Simulation summary

We ran r²SCAN+rVV10 on Fm-3m Au(111) on Pnma GdGaO3(100) (remark: this method failed a lab check: work of separation) and found that its work of separation W_sep is 0.962 J m-2.

When F6GeZr (P2/c, monoclinic) is calculated with HSE, the high-frequency dielectric constant ε∞ is 2.76, the optical refractive index is 1.66, the birefringence is 0.088, the optical reflectivity at photon energies below Eg is 0.062 and the high-frequency polarizability α∞ is 9.18 Å³ per formula unit.

We ran r²SCAN on SrCu4F12 (strontium copper fluoride) (Im-3, cubic) and found that its average Bader volume of Sr is 14.6 Å³, its average Bader volume of Cu is 7.7 Å³ and its average Bader volume of F is 13.8 Å³.

We ran r²SCAN with HSE06 band edges on a H interstitial in AgZnAlF6 (silver zinc aluminum fluoride) (P-31c, trigonal) and found that its (+/−) level relative to the valence band maximum is 2.95 eV and its (+/−) level's depth below the conduction band minimum is 1.69 eV.

We ran r²SCAN+rVV10 shifted to the HSE06 gap on Li2PbCeCl8 (lithium lead cerium chloride) (P-1, triclinic) and found that its long-wavelength index of refraction is 1.89, its high-frequency dielectric constant ε∞ is 3.55, its real refractive index (589 nm) is 2.01, its double refraction at long wavelengths is 0.130, its optical birefringence at 589 nm is 0.236 and its threshold energy for direct absorption of 1 per micrometer is 2.39 eV.

When intermetallic MgAg2Ga8 (C2/m, monoclinic) is calculated with r²SCAN, the magnesium electric field gradient (Vzz) is -0.86 ×10²¹ V/m², the Mg-site field-gradient asymmetry parameter is 0.65, the Mg quadrupolar coupling constant CQ (absolute value) is 4.16 MHz, the maximum magnesium nuclear quadrupole resonance (NQR) frequency is 1.16 MHz, the silver electric field gradient (Vzz) is 4.46 ×10²¹ V/m² and the Ag-site field-gradient asymmetry parameter is 0.88.

When Cr2TiTe4 (chromium titanium telluride) (C2/m, monoclinic) is calculated with r²SCAN+rVV10, the DOS at EF is 0.17 per eV per atom.

When TaRu (Cmmm) is calculated with r²SCAN, the ΔEf is -0.38 eV/atom.

When InMo3Te3 (indium molybdenum telluride) (P63/m, hexagonal) is calculated with r²SCAN+rVV10, the theoretical band gap with SOC is 0.00 eV. Experimentally, it has a band gap of 0 eV (a metal, no gap).

When interstitial H in Na3BP2 (P21/c) is calculated with r²SCAN with HSE06 band edges, the zero-phonon line for electron capture in charge state +1 is 1.47 eV and the reorganization energy for electron capture by the q = +1 defect is 1.12 eV.

We ran vdW-DF-cx on ClH3Sn (Cmc21, orthorhombic) (P = 4 GPa) and found that its lowest ω_opt(Γ) (< 0 if imaginary) is 27.00 1/cm.

When Cd2STe (I41/amd) is calculated with GGA-PBEsol, the density of states within about 0.4 eV of the Fermi energy is 0.315 states/eV per atom and the ω_max(Γ) of the simulation cell is 256.2 1/cm.